Calculated properties

Task: estimate the r2SCAN+rVV10 result for RbMgRhCl₆ (P312).
Answer: energy above the ground-state hull 31 meV atom⁻¹, cohesive energy of the solid 3.48 eV atom⁻¹ and mass per unit volume 2.85 g cm⁻³

Q: What does r²SCAN give for Sc3AgAl3Si2 (P-62m)?
A: The number of electrons in occupied 3d states per Sc atom is 2.0, the occupied Sc 3d band center relative to the Fermi level is -2.21 eV, the number of electrons in occupied 4d states per Ag atom is 9.7, the occupied Ag 4d band center relative to the Fermi level is -6.69 eV, the number of electrons in occupied 3p states per Al atom is 2.4 and the occupied Al 3p band center relative to the Fermi level is -3.98 eV.

Task: estimate the AK13 result for Cd₂ZnS₂Te (I4̄m2).
Answer: orientationally averaged electronic relative permittivity εr,∞ 5.400 and mean long-wavelength refractive index 2.324

Task: estimate the r²SCAN result for ReFeP (Pnma).
Answer: 5d-projected local density of states at the Fermi level per eV per rhenium atom 0.30, 3d-projected local density of states at the Fermi level per eV per iron atom 0.44 and 3p-projected local density of states at the Fermi level per eV per phosphorus atom 0.019

Task: estimate the r2SCAN+U+rVV10 result for RbPuTiBr₆ (Cc).
Answer: density of states effective mass for electrons 14 m0, NC (300 K) 1.3e+21 cm^-3, spacing of the two lowest conduction bands in the spin channel of the CBM 0.00 eV, separation between the spin-up and spin-down conduction band minima 1.72 eV, valence-band hole effective mass 22 m0 and hole density-of-states effective mass 9.2 m0

Q: What does OFR2 give for the (110) facet of Ta₂SnO₆ (C2/m) (slab thickness = 14.1 Å)?
A: The CBM depth below vacuum is 2.77 eV.

Q: What does r²SCAN give for Sr2GeO4 (P21/c)?
A: The slope of the VB edge energy vs. temperature at T = 300 K in a fixed cell is 0.90 meV/K, the VBM ZPR (fixed lattice) is 577 meV and the VBM renormalization at 300 K without thermal expansion is 753 meV.

Q: What does r²SCAN give for BaZr₄N₆ (Cmcm)?
A: The density of states effective mass for electrons is 1.2 m0, the NC (300 K) is 3.1e+19 cm^-3, the splitting between the lowest and second-lowest conduction bands is 0.00 eV, the valence-band hole effective mass is 1.5 m0, the hole density-of-states effective mass is 3.2 m0 and the effective density of states for holes at T = 300 K is 1.5e+20 cm^-3.

Q: What does r²SCAN give for hexagonal Laves phase Mn₂Co₃Ge (ε_biax = -1% in the (112̄0) plane)?
A: The atomic volume is 12.6 Å³ per atom.

Q: What does r²SCAN give for BaLaRu₂Ge₂ (P4mm)?
A: The calculated band gap Eg is 0.00 eV.

Q: What does r2SCAN+rVV10 give for C₅H₄CuN₃O (Pnma)?
A: The mean phonon frequency ⟨ω⟩ for Cu atoms is 147 cm-1, the mean phonon frequency ⟨ω⟩ for C atoms is 851 cm-1, the mean phonon frequency ⟨ω⟩ for O atoms is 421 cm-1, the mean phonon frequency ⟨ω⟩ for N atoms is 666 cm-1 and the mean phonon frequency ⟨ω⟩ for H atoms is 1677 cm-1.

Q: What does r²SCAN give for AgCuSe3 (C2/c)?
A: The plasma energy is 2.02 eV, the rms Fermi velocity ⟨v_F²⟩^(1/2) is 3.09 ×10⁵ m/s, the ρλ is 39.6 ×10⁻¹⁶ Ω m², the minimum unscreened plasma frequency is 1.68 eV, the ωp,max is 2.34 eV and the product of bulk resistivity and mean free path (ρ0λ) along the optimal axis is 32.1 ×10⁻¹⁶ Ω m².

Task: estimate the HSE06 result for N on O's site in CuNbO3 (P21/c) (site 4e at 0.05 0.06 0.81).
Answer: (0/-) charge transition level above the VBM 0.91 eV and (0/-) charge transition level below the CBM 0.90 eV

Q: What does r²SCAN give for MoPd₁₂Sn₃ (P4/mmm)?
A: The number of electrons in occupied 4d states per Mo atom is 5.0, the occupied Mo 4d band center relative to the Fermi level is -2.93 eV, the number of electrons in occupied 4d states per Pd atom is 9.3, the occupied Pd 4d band center relative to the Fermi level is -3.18 eV, the number of electrons in occupied 5s states per Sn atom is 1.4 and the occupied Sn 5s band center relative to the Fermi level is -7.93 eV.

Task: estimate the r²SCAN result for the (100) facet of Nb₂CoB₂ (P4/mbm).
Answer: E_vac − EF 4.41 eV

Q: What does r2SCAN shifted to the HSE06 gap give for Ag₂CrF₈ (P1̄)?
A: The calculated optical absorption onset relative to Eg is 0.00 eV, the optical absorption edge at 10 μm⁻¹ (direct transitions only) is 1.96 eV, the direct absorption coefficient at 589 nm is 54 per μm and the theoretical maximum power conversion efficiency of a 0.5 μm thick solar cell from direct absorption is 24.1 %.

Q: What does r²SCAN give for K2PuF6 (Immm)?
A: The me* is 15.00 m0.

Task: estimate the r²SCAN result for Fe₂Pd₃Pt₃ (Pmmm).
Answer: absolute value of the spin moment μS at the Fe site (SOC included) 3.56 μB, absolute value of the spin moment μS at the Pd site (SOC included) 0.39 μB, absolute value of the spin moment μS at the Pt site (SOC included) 0.42 μB and net μ_spin (SOC) 9.23 μB per formula unit

Q: What does r²SCAN give for orthorhombic distrontium silicide?
A: The minimum strontium–silicon bond distance d_min is 3.18 Å.

Task: estimate the HSE06 result for ScTiS (P4/nmm).
Answer: ΔEf -1.35 eV atom⁻¹

Q: What does r²SCAN give for BaRuGa₃ (Pm3̄m)?
A: The ΔEf is -0.53 eV atom⁻¹.

Task: estimate the HSE06 result for Na on Cu's site next to interstitial H in Cu2O (Pn-3m) (remark: Na_Cu–H_i(-1) is lower with its parts further apart; the host may rearrange around H_i(-1)).
Answer: E_bind (Fermi level at the conduction band minimum, positive means attraction) 0.15 eV

Q: What does HSE06 with spin–orbit coupling give for holes in PbSnTe₂ (P4/mmm)?
A: The maximum power factor per unit relaxation time (PF/τ) for Seebeck magnitudes ≥ 100 μV/K at 300 K is 5.7 ×10¹⁰ W/(m K² s).

Q: What does r²SCAN give for Ca₂MgCrN₄ (Pmn2₁)?
A: The magnitude of the Mg quadrupole coupling constant is 3.00 MHz, the highest NQR transition frequency for Mg is 0.884 MHz, the main component Vzz of the EFG tensor at Cr is 2.89 ×10²¹ V/m², the EFG asymmetry (Cr) is 0.69, the magnitude of the Cr quadrupole coupling constant is 10.5 MHz and the highest NQR transition frequency for Cr is 5.64 MHz.